Simulation summary

We ran SevenNet-l3i5 (machine-learned potential) on In5As3O3 (space group Pmm2, No. 25) and found that its unit-cell volume (Z = 1) is 292.1 Å³.
When ruthenium palladium platinum silicide (RuPd4PtSi3) (space group Amm2, No. 38) is calculated with HSE06, the volume of the conventional unit cell is 253.4 Å³ and the number of atoms in the cell is 18.
When In3Ga2AsSb4 (space group R3m, No. 160) is calculated with vdW-DF-cx, the unit cell volume (hexagonal axes) is 960.8 Å³, the number of atoms in the cell is 30 and the volume per atom is 32.03 Å³.
When CsCaBr3 (space group P63/mmc) is calculated with PET-OMat-S (machine-learned potential), the cell volume is 400.7 Å³ and the number of formula units Z is 2.
When Mn3Pb intermetallic (space group Pm-3m, No. 221) is calculated with r²SCAN+rVV10 (remark: not the ground state), the cell volume V is 71.56 Å³ and the number of atoms in the cell is 4.
We ran r²SCAN+U on Al2VBO6 (space group Pnma, No. 62) and found that its cell volume is 348.8 Å³ and its number of formula units Z is 4.
We ran r²SCAN+rVV10 on cesium promethium plutonium sulfide (Cs3Pm3PuS8) (space group R-3m, No. 166) and found that its unit cell volume (hexagonal axes, Z = 3) is 1437 Å³.
When PtPdGe2 (space group Pmn21) is calculated with PBEsol, the volume of the unit cell (Z = 2) is 128.1 Å³ and the volume per atom is 16.01 Å³.
When magnesium gallium hafnium nitride (MgGa2HfN4) (space group P2/m, No. 10) is calculated with PBEsol, the cell volume (8 atoms) is 81.44 Å³.
When lead selenide (PbSe) (space group Cmcm, No. 63) is calculated with rev-vdW-DF2, the cell volume V is 229.4 Å³ and the number of formula units Z is 4.
We ran PET-OMat-S (machine-learned potential) on zirconium titanium nitride (ZrTi4N5) (space group I4/m, No. 87) and found that its cell volume is 203.7 Å³ and its number of formula units Z is 2.
When hafnium antimonide (HfSb) (space group R3m, No. 160) is calculated with r²SCAN, the cell volume (hexagonal axes, 12 atoms) is 290.7 Å³.
When Y2Ti2GeSi (space group P4mm) is calculated with PBEsol, the cell volume V is 120.9 Å³ and the number of formula units Z is 1.
We ran optB88-vdW on cubic Laves phase LaPt2 and found that its unit cell volume is 486.7 Å³ and its number of atoms in the cell is 24.
We ran PBEsol on germania (GeO2) (space group Pbca, No. 61) and found that its conventional cell volume (24 atoms) is 235.1 Å³.
We ran r²SCAN on BeCN2 (space group Fddd, No. 70) and found that its cell volume (64 atoms) is 757.8 Å³ and its volume per atom is 11.84 Å³.
When Zr6Ti4CuAg intermetallic (space group I4/mmm, No. 139) is calculated with r²SCAN+rVV10, the unit-cell volume (24 atoms) is 470.2 Å³ and the volume per atom is 19.59 Å³.
When yttrium oxide (Y3O4) (space group Fd-3m, No. 227) is calculated with r²SCAN, the cell volume (56 atoms) is 873.6 Å³.
When LuVO3 (space group Pnma) is calculated with r²SCAN+U, the volume of the unit cell (20 atoms) is 219.0 Å³ and the volume per atom is 10.95 Å³.
When cobalt hafnium silicide (Co2HfSi2) (space group I4/mmm, No. 139) is calculated with LDA, the unit cell volume (10 atoms) is 126.4 Å³.
We ran PBE+U on Na3VGe2O7 (space group P63/mmc, No. 194) and found that its unit cell volume (26 atoms) is 391.3 Å³.
We ran r²SCAN on La2Pt3InAl4 intermetallic (space group P-4m2, No. 115) and found that its cell volume V is 203.7 Å³ and its number of formula units Z is 1.
When yttrium titanium niobium oxide (YTiNbO6) (space group P21/c, No. 14) is calculated with r²SCAN+U, the cell volume is 423.0 Å³, the number of formula units Z is 4 and the volume per atom is 11.75 Å³.
We ran PBEsol on TiMoSi (space group P3m1) and found that its volume of the conventional unit cell is 46.58 Å³ and its number of atoms in the cell is 3.
When Cd2Ta2O7 (space group Fd-3m) is calculated with r²SCAN, the cell volume V (88 atoms) is 1123 Å³.
We ran PET-OMat-S (machine-learned potential) on delta-Ni3Sb and found that its conventional cell volume is 102.9 Å³ and its number of formula units Z is 2.
When Li4Ca3Si4 (space group Immm) is calculated with r²SCAN+rVV10, the conventional cell volume (22 atoms) is 440.4 Å³ and the volume per atom is 20.02 Å³.
We ran vdW-DF-cx on orthorhombic BaZn2As2 and found that its cell volume V is 451.8 Å³ and its number of formula units Z is 4.
When praseodymium bismuth oxide (Pr2BiO2) (space group I4/mmm, No. 139) is calculated with r²SCAN, the volume of the unit cell is 223.8 Å³ and the number of formula units Z is 2.
When ZnY2Pd3 intermetallic (space group P4/mmm, No. 123) is calculated with HSE06, the unit-cell volume (6 atoms) is 114.8 Å³.
We ran PBEsol on CaAg2 intermetallic (space group Imma, No. 74) and found that its unit cell volume is 267.6 Å³, its number of atoms in the cell is 12 and its volume per atom is 22.30 Å³.
We ran r²SCAN on yttrium tantalum nitride (YTaN3) (space group Pbam, No. 55) and found that its cell volume (20 atoms) is 259.2 Å³ and its volume per atom is 12.96 Å³.